First-principles data

[MS-PBEl] α-Ti [P63/mmc]: conventional cell volume = 34.84 Å³, number of atoms in the cell = 2
[PBE] aluminum indium gallium sulfide Al2InGaS6 [R3]: conventional cell volume (hexagonal axes) = 570.6 Å³, number of formula units Z = 3
[PET-OMat-S (machine-learned potential)] CuTiSn intermetallic [P63mc]: conventional cell volume (Z = 2) = 102.9 Å³
[PBEsol] indium gallium nitride InGaN2 [P3m1]: conventional cell volume (4 atoms) = 53.56 Å³
[optB88-vdW] Pt5AuIn2 [I4/mmm]: conventional cell volume (16 atoms) = 271.5 Å³
[PBEsol] CoPt [Pmma] (remark: not the ground state): conventional cell volume = 51.77 Å³, number of formula units Z = 2
[SevenNet-0 (machine-learned potential)] GeSiCSn [C2]: conventional cell volume = 287.2 Å³, number of atoms in the cell = 16, volume per atom = 17.95 Å³
[r2SCAN+rVV10] barium zirconium sulfide BaZrS3 [Cc]: conventional cell volume = 510.8 Å³, number of atoms in the cell = 20, volume per atom = 25.54 Å³
[optPBE-vdW] ZrMnAu4 [C2/m]: conventional cell volume (Z = 2) = 220.3 Å³, volume per atom = 18.36 Å³
[PET-MAD-S 1.6+D3(BJ) (machine-learned potential)] cubic perovskite RbMgF3: conventional cell volume (5 atoms) = 65.82 Å³
[r2SCAN] IrF5 [C2221]: conventional cell volume = 338.9 Å³, number of atoms in the cell = 24
[r2SCAN+rVV10] titanium tantalum sulfide TiTa3S6 [Pmma]: conventional cell volume = 710.4 Å³, number of atoms in the cell = 40, volume per atom = 17.76 Å³